Simulation summary

When GaNb₂Zr [Cmcm] is calculated with r2SCAN, the permittivity at 633 nm (ε1) is -3.5 and the permittivity at 633 nm (ε2) is 23.

We ran r2SCAN on Mg4Pt2AgPd5 [C2/m] and found that its volume is 15.7 Å³ per atom.

When tetragonal ZnF₂(110) grown on orthorhombic Ba₅Sb₄(100) is calculated with r2SCAN+rVV10 with HSE06 band edges, the valence offset (film less substrate) is -5.53 eV and the conduction offset (film less substrate) is -0.0869 eV.

When the 193Ir Mössbauer spectrum of Ir₇Y₂B₃ [P6/mmm] is calculated with r2SCAN, the mean isomer shift against Ir metal is 0.15 mm/s.

When SnAs [P63/mmc] is calculated with M06-SX, the density of states within about 0.2 eV of the Fermi level is 0.190 states/eV per atom.

When LiCmCl₄ [I4₁/a] is calculated with r2SCAN, the calculated band gap with spin-orbit coupling is 3.46 eV.

When GaTlSe₂ [I4/mcm] is calculated with r2SCAN+rVV10, the net magnetic moment is 0.00 μB per atom.

When Ca2Pd4Al3 [Cmce] is calculated with r2SCAN, the formation energy is -0.84 eV per atom.

We ran r2SCAN on Ta₂VB₂ [P4/mbm] (in the unit cell of VMo₂B₂) and found that its mean distance to the nearest neighbour is 2.141 Å and its mean distance from the Ta site to its 6 nearest neighbours is 2.347 Å.

We ran r2SCAN on ZnLa₂O₄ [Pnma] and found that its mean on site force constant (La) is 191 N/m, its mean on site force constant (Zn) is 207 N/m and its mean on site force constant (O) is 144 N/m.

We ran r2SCAN on ReCa₂N₃ [C2/c] and found that its field gradient Vzz (Re) is -20.8 ×10²¹ V/m², its field gradient's asymmetry (Re) is 0.98, its quadrupole coupling size (Re) is 974 MHz and its highest NQR line (Re) is 258 MHz.

We ran r2SCAN on Ir₂TaHfLa [I-4m2] and found that its field gradient Vzz (Ta) is 18.0 ×10²¹ V/m², its field gradient's asymmetry (Ta) is 0.00, its quadrupole coupling size (Ta) is 1381 MHz and its highest NQR line (Ta) is 296 MHz.

When SnIn₄Co₂Zr₄ [P2/m] is calculated with r2SCAN, the nearest neighbours (Co–Co) is 2.61 Å, the nearest neighbours (Zr–Co) is 2.66 Å, the nearest neighbours (Co–In) is 2.78 Å and the nearest neighbours (In–Sn) is 2.99 Å.

When coloradoite (HgTe) (-4.5% equibiaxial strain in (001)) is calculated with MACE-MPA-0 (machine-learned potential), the lowest optical phonon at the zone centre (negative if imaginary) is 99.46 cm⁻¹.

We ran GW (G₀W₀@r2SCAN) on Li₄HF₃ [Pm-3m] and found that its calculated smallest direct gap is 11.21 eV.

When a nearest-neighbor Ge_Zr–v_O pair in baddeleyite (ZrO₂) is calculated with r2SCAN, the binding energy (positive if they attract) (Ge_Zr(0) + v_O(+2) → Ge_Zr–v_O(+2)) is 0.75 eV, the binding energy (positive if they attract) (Ge_Zr(-2) + v_O(+2) → Ge_Zr–v_O(0)) is 2.18 eV, the binding energy (positive if they attract) (Ge_Zr(-2) + v_O(+1) → Ge_Zr–v_O(-1)) is 1.69 eV and the binding energy (positive if they attract) (Ge_Zr(-2) + v_O(0) → Ge_Zr–v_O(-2)) is 1.16 eV.

When AgTlI₃ [P2₁/m] is calculated with r2SCAN+rVV10, the nearest neighbours (Ag–I) is 2.74 Å and the nearest neighbours (Tl–I) is 3.42 Å.

We ran r2SCAN on CdCa₂TeO₆ [P2₁/c] (evaluated at temperature T = 300 K) and found that its frequency below which heat is carried (50%) is 58 cm-1 and its frequency below which heat is carried (90%) is 232 cm-1.

We ran r2SCAN on In₃TiSc₁₂ [P4/mmm] and found that its states at the Fermi level is 0.68 per eV per atom.

We ran r2SCAN shifted to the HSE06 gap on Ga₂CuAsSe₂ [I-4m2] and found that its calculated onset above band gap is 0.02 eV, its onset of direct absorption at 10 per μm is 2.09 eV, its direct absorption at 589 nm is 11 per μm and its efficiency of an ideal solar cell 0.5 μm thick by direct absorption is 28.0 %.

When ZnP2 [Pna21] is calculated with r2SCAN, the formation energy is -0.33 eV per atom. When ZnP2 (phase not stated) is measured, the formation enthalpy is -101.7 kJ/mol, or -0.3513 eV/atom (298 K).

We ran PET-OMAD-S+D3(BJ) (machine-learned potential) on ZnLaMg₂P₃ [P6₃/mmc] and found that its shear modulus (Hill average) is 30.71 GPa, its Young's modulus (Hill average) is 80.26 GPa, its elastic constant C11 is 117.3 GPa, its elastic constant C12 is 52.84 GPa, its elastic constant C13 is 40.99 GPa and its elastic constant C33 is 119.7 GPa.

We ran r2SCAN on Mo₁₀Si₅P [I422] and found that its shear modulus is 120 GPa and its Young's modulus is 311 GPa.

When Sn₂Ga₃PtCa₃ [P-62m] is calculated with r2SCAN, the states at the Fermi level per eV per atom of its element (Ca 3d) is 0.18, the states at the Fermi level per eV per atom of its element (Pt 5d) is 0.084, the states at the Fermi level per eV per atom of its element (Ga 4s) is 0.048, the states at the Fermi level per eV per atom of its element (Ga 4p) is 0.23, the states at the Fermi level per eV per atom of its element (Sn 5s) is 0.007 and the states at the Fermi level per eV per atom of its element (Sn 5p) is 0.33.